{"compound": "rhombohedral BiMgO3", "space_group": "R3, #146", "method": "r²SCANh", "conventional cell volume (hexagonal axes, 30 atoms) [Å³]": 374.1}